First-principles data

Ga2Ca5As6 (space group Pbam), holes by r2SCAN + spin-orbit coupling (remark: The undoped crystal's own electrons and holes change the coefficient by 10 μV/K or more up to 10¹⁹ per cm³ at 600 K and up to 10²⁰ at 900 K, and the second set's often at heavier doping and lower temperature too. Those values, of which some even have their sign reversed, hang on the gap, and on giving electrons and holes the same relaxation time. r2SCAN usually makes a gap too narrow. HSE06 gives these bands a gap of 0.69 eV) → Seebeck coefficient at 900 K (doping 1e+18 per cm³) -35 μV/K, Seebeck coefficient at 900 K (doping 1e+19 per cm³) 70 μV/K, Seebeck coefficient at 900 K (doping 1e+20 per cm³) 224 μV/K, Seebeck coefficient at 900 K (doping 1e+21 per cm³) 48 μV/K
NbSnF7 (space group P2_1/m), holes by r2SCAN + spin-orbit coupling → Seebeck coefficient at 900 K (doping 1e+18 per cm³) 816 μV/K, Seebeck coefficient at 900 K (doping 1e+19 per cm³) 618 μV/K, Seebeck coefficient at 900 K (doping 1e+20 per cm³) 419 μV/K, Seebeck coefficient at 900 K (doping 1e+21 per cm³) 217 μV/K
AgCuB2F8 (space group P-3m1), holes by r2SCAN + spin-orbit coupling (remark: The undoped crystal's own electrons and holes change the coefficient by 10 μV/K or more up to 10¹⁹ per cm³ at 600 K and up to 10²⁰ at 900 K, and the second set's often at heavier doping and lower temperature too. Those values, of which some even have their sign reversed, hang on the gap, and on giving electrons and holes the same relaxation time. r2SCAN usually makes a gap too narrow. HSE06 gives these bands a gap of 3.28 eV; The holes are so heavy that they may hop rather than move in bands, which the calculation assumes) → Seebeck coefficient at 900 K (doping 1e+18 per cm³) -645 μV/K, Seebeck coefficient at 900 K (doping 1e+19 per cm³) -771 μV/K, Seebeck coefficient at 900 K (doping 1e+20 per cm³) 71 μV/K, Seebeck coefficient at 900 K (doping 1e+21 per cm³) 296 μV/K
BGGSe (BaGa2GeSe6) (space group P1), electrons by r2SCAN + spin-orbit coupling → Seebeck coefficient at 900 K (doping 1e+18 per cm³) -716 μV/K, Seebeck coefficient at 900 K (doping 1e+19 per cm³) -518 μV/K, Seebeck coefficient at 900 K (doping 1e+20 per cm³) -320 μV/K, Seebeck coefficient at 900 K (doping 1e+21 per cm³) -125 μV/K
SnPb3Te4 (space group Pm-3m), electrons by HSE06 + spin-orbit coupling → Seebeck coefficient at 900 K (doping 1e+18 per cm³) -42 μV/K, Seebeck coefficient at 900 K (doping 1e+19 per cm³) -72 μV/K, Seebeck coefficient at 900 K (doping 1e+20 per cm³) -123 μV/K
BaSb2F12 (space group P-1), electrons by r2SCAN + spin-orbit coupling → Seebeck coefficient at 900 K (doping 1e+18 per cm³) -608 μV/K, Seebeck coefficient at 900 K (doping 1e+19 per cm³) -410 μV/K, Seebeck coefficient at 900 K (doping 1e+20 per cm³) -219 μV/K, Seebeck coefficient at 900 K (doping 1e+21 per cm³) -62 μV/K
AlInO3 (space group Pnma), holes by r2SCAN + spin-orbit coupling → Seebeck coefficient at 900 K (doping 1e+18 per cm³) 881 μV/K, Seebeck coefficient at 900 K (doping 1e+19 per cm³) 683 μV/K, Seebeck coefficient at 900 K (doping 1e+20 per cm³) 485 μV/K, Seebeck coefficient at 900 K (doping 1e+21 per cm³) 288 μV/K
Sb2O8STe (space group P-1), electrons by r2SCAN + spin-orbit coupling → Seebeck coefficient at 900 K (doping 1e+18 per cm³) -755 μV/K, Seebeck coefficient at 900 K (doping 1e+19 per cm³) -556 μV/K, Seebeck coefficient at 900 K (doping 1e+20 per cm³) -358 μV/K, Seebeck coefficient at 900 K (doping 1e+21 per cm³) -159 μV/K
SrAl2Ge2O8 (space group P-3), holes by r2SCAN + spin-orbit coupling (remark: The holes are so heavy that they may hop rather than move in bands, which the calculation assumes) → Seebeck coefficient at 900 K (doping 1e+18 per cm³) 869 μV/K, Seebeck coefficient at 900 K (doping 1e+19 per cm³) 670 μV/K, Seebeck coefficient at 900 K (doping 1e+20 per cm³) 472 μV/K, Seebeck coefficient at 900 K (doping 1e+21 per cm³) 277 μV/K
InAuS2 (space group P6_3/mmc), electrons by HSE06 + spin-orbit coupling → Seebeck coefficient at 900 K (doping 1e+18 per cm³) -529 μV/K, Seebeck coefficient at 900 K (doping 1e+19 per cm³) -338 μV/K, Seebeck coefficient at 900 K (doping 1e+20 per cm³) -184 μV/K
MgLa2GeO6 (space group R-3), holes by r2SCAN + spin-orbit coupling → Seebeck coefficient at 900 K (doping 1e+18 per cm³) 862 μV/K, Seebeck coefficient at 900 K (doping 1e+19 per cm³) 663 μV/K, Seebeck coefficient at 900 K (doping 1e+20 per cm³) 465 μV/K, Seebeck coefficient at 900 K (doping 1e+21 per cm³) 266 μV/K
Mg4CdS5 (space group I-4m2), holes by r2SCAN + spin-orbit coupling → Seebeck coefficient at 900 K (doping 1e+18 per cm³) 774 μV/K, Seebeck coefficient at 900 K (doping 1e+19 per cm³) 576 μV/K, Seebeck coefficient at 900 K (doping 1e+20 per cm³) 378 μV/K, Seebeck coefficient at 900 K (doping 1e+21 per cm³) 181 μV/K
aluminate sodalite Al6Cd4O12S, holes by r2SCAN + spin-orbit coupling (remark: The holes are so heavy that they may hop rather than move in bands, which the calculation assumes) → Seebeck coefficient at 900 K (doping 1e+18 per cm³) 945 μV/K, Seebeck coefficient at 900 K (doping 1e+19 per cm³) 747 μV/K, Seebeck coefficient at 900 K (doping 1e+20 per cm³) 549 μV/K, Seebeck coefficient at 900 K (doping 1e+21 per cm³) 350 μV/K
post-perovskite magnesium metagermanate, electrons by HSE06 + spin-orbit coupling → Seebeck coefficient at 900 K (doping 1e+18 per cm³) -488 μV/K, Seebeck coefficient at 900 K (doping 1e+19 per cm³) -293 μV/K, Seebeck coefficient at 900 K (doping 1e+20 per cm³) -121 μV/K
WNb2Ba4O12 (space group R3m), holes by r2SCAN + spin-orbit coupling (remark: The holes are so heavy that they may hop rather than move in bands, which the calculation assumes) → Seebeck coefficient at 900 K (doping 1e+18 per cm³) 858 μV/K, Seebeck coefficient at 900 K (doping 1e+19 per cm³) 660 μV/K, Seebeck coefficient at 900 K (doping 1e+20 per cm³) 461 μV/K, Seebeck coefficient at 900 K (doping 1e+21 per cm³) 260 μV/K
Mg(H2PO4)2·4H2O (space group P-1), holes by HSE06 + spin-orbit coupling (remark: The holes are so heavy that they may hop rather than move in bands, which the calculation assumes) → Seebeck coefficient at 900 K (doping 1e+18 per cm³) 809 μV/K, Seebeck coefficient at 900 K (doping 1e+19 per cm³) 610 μV/K, Seebeck coefficient at 900 K (doping 1e+20 per cm³) 412 μV/K, Seebeck coefficient at 900 K (doping 1e+21 per cm³) 215 μV/K